formula & symmetry & method & result \\
\hline
HfCo3Si2 & C2/m & r2SCAN & ⟨q$_{Bader}$⟩(Hf) 1.78 e; ⟨q$_{Bader}$⟩(Co) -0.62 e; ⟨q$_{Bader}$⟩(Si) 0.05 e \\
Na2CaNpBr8 & P2/m & r²SCAN+U & ⟨q$_{Bader}$⟩(Na) 0.88 e; ⟨q$_{Bader}$⟩(Ca) 1.58 e; ⟨q$_{Bader}$⟩(Np) 2.20 e; ⟨q$_{Bader}$⟩(Br) -0.69 e \\
triclinic Fr$_{3}$CuF$_{6}$ & P-1 & r2SCAN & ⟨q$_{Bader}$⟩(Fr) 0.94 e; ⟨q$_{Bader}$⟩(Cu) 1.74 e; ⟨q$_{Bader}$⟩(F) -0.76 e \\
hexagonal LiAu$_{6}$In & P-6m2 & r2SCAN & ⟨q$_{Bader}$⟩(Li) 0.89 e; ⟨q$_{Bader}$⟩(Au) -0.31 e; ⟨q$_{Bader}$⟩(In) 0.99 e \\
C11H14BrKN4O2Pt & C2/m & r²SCAN+rVV10 & ⟨q$_{Bader}$⟩(Br) -0.80 e \\
Mg3Pd3In2 & Immm & r2SCAN & ⟨q$_{Bader}$⟩(Mg) 1.56 e; ⟨q$_{Bader}$⟩(Pd) -1.58 e; ⟨q$_{Bader}$⟩(In) 0.02 e \\
C16H28Cl2F6P2Pd & P-1 & r²SCAN+rVV10 & ⟨q$_{Bader}$⟩(Pd) 0.36 e; ⟨q$_{Bader}$⟩(C) 0.03 e; ⟨q$_{Bader}$⟩(P) 1.78 e; ⟨q$_{Bader}$⟩(H) 0.03 e; ⟨q$_{Bader}$⟩(Cl) -0.55 e; ⟨q$_{Bader}$⟩(F) -0.67 e \\
orthorhombic Tl$_{2}$AgMgBr$_{5}$ & Cmc2$_{1}$ & r²SCAN+rVV10 & ⟨q$_{Bader}$⟩(Tl) 0.69 e; ⟨q$_{Bader}$⟩(Ag) 0.47 e; ⟨q$_{Bader}$⟩(Mg) 1.72 e; ⟨q$_{Bader}$⟩(Br) -0.71 e \\
monoclinic K$_{3}$PaV$_{2}$O$_{8}$ & C2/m & r2SCAN & ⟨q$_{Bader}$⟩(K) 0.86 e; ⟨q$_{Bader}$⟩(Pa) 2.93 e; ⟨q$_{Bader}$⟩(V) 2.07 e; ⟨q$_{Bader}$⟩(O) -1.21 e \\
Dy3FeO6 & Cmc21 & r²SCAN+U & ⟨q$_{Bader}$⟩(Dy) 2.19 e; ⟨q$_{Bader}$⟩(Fe) 1.74 e; ⟨q$_{Bader}$⟩(O) -1.38 e \\
hexagonal Sc$_{5}$Ru$_{3}$ & P6$_{3}$/mcm & r2SCAN & ⟨q$_{Bader}$⟩(Sc) 1.40 e; ⟨q$_{Bader}$⟩(Ru) -2.33 e \\
triclinic C$_{8}$H$_{15}$N$_{5}$O$_{8}$ & P-1 & r²SCAN+rVV10 & ⟨q$_{Bader}$⟩(C) 1.31 e; ⟨q$_{Bader}$⟩(H) 0.40 e; ⟨q$_{Bader}$⟩(O) -1.25 e; ⟨q$_{Bader}$⟩(N) -1.29 e \\